Calculated properties

PET-OMat-S (machine-learned potential) predicts that orthorhombic TlBiCr2O6 (space group Pmm2) has a cell volume V of 135.9 Å³, a number of atoms in the cell of 10 and a volume per atom of 13.59 Å³.
PBE+D3(BJ) gives Sb4O4SeTe (space group C2/m) a cell volume V of 351.1 Å³ and a number of atoms in the cell of 20.
DFT (r2SCAN) gives cubic Ni8N (space group Fm-3m) a cell volume V of 365.3 Å³ and a number of atoms in the cell of 36.
PET-MAD-S 1.6 (machine-learned potential) predicts that rhombohedral Pb3CdSe2Te2 (space group R3m) has a cell volume V (hexagonal axes) of 948.3 Å³ and a number of atoms in the cell of 24.
PBE+U gives monoclinic Ba3FeNb2O9 (space group C2/m) a cell volume V of 430.2 Å³ and a number of atoms in the cell of 30.
SCAN0 predicts that tetragonal PbSnSe2 (space group P4/mmm) has a cell volume V of 111.7 Å³ and a number of atoms in the cell of 4.
DFT (PBEsol) gives tetragonal BaRhCoSn2 (space group P4/nmm) a cell volume V of 216.5 Å³ and a number of atoms in the cell of 10.
DFT (r2SCAN) predicts that orthorhombic ordered CaTa0.5Nb0.5O2F (space group Pbcm) has a cell volume V (40 atoms) of 506.8 Å³.
DFT (PBEsol) gives Sc2GaN3 (space group P-3m1) a cell volume V of 63.32 Å³ and a number of formula units Z of 1.
optB88-vdW predicts that rock-salt cadmium selenide has a cell volume V (Z = 4) of 188.8 Å³.
DFT (PBEsol) predicts that monoclinic Pb2ZrTiSe6 (space group Cm) has a cell volume V of 547.5 Å³ and a number of formula units Z of 2.
r2SCAN+U predicts that Ho2Mn2O7 pyrochlore has a cell volume V (88 atoms) of 962.7 Å³.